DFT results

time-dependent LDA predicts that lanthanum pentaphosphide (LaP5) (P2_1/m, monoclinic) has a main peak of electron energy loss by TDDFT of 17.8 eV.
time-dependent LDA gives AlRbCl4 (I4_1/a, tetragonal) a main peak of electron energy loss by TDDFT of 21.6 eV.
time-dependent r2SCAN predicts that BePtIr2 (P4mm, tetragonal) has a main peak of electron energy loss by TDDFT of 30.8 eV.
time-dependent LDA predicts that RuRe5B2 (Cm, monoclinic) has a main peak of electron energy loss by TDDFT of 29.0 eV.
time-dependent LDA gives LiI2 (P42/mnm) a main peak of electron energy loss by TDDFT of 16.5 eV.
time-dependent LDA predicts that BeMgS4 (P2_1/c, monoclinic) has a main peak of electron energy loss by TDDFT of 20.5 eV.